Calculated properties

[PBEsol] Sr2CaTeO6 (R-3): hydrogenic donor binding energy = 36.34 meV, hydrogenic donor radius = 11.5 Å, static relative permittivity ε_r screening a point charge = 17.4
[r²SCAN] triclinic ScCsH2As2O8 (No. 2): hydrogenic donor binding energy = 164.51 meV, hydrogenic donor radius = 5.6 Å, static relative permittivity ε_r screening a point charge = 8.8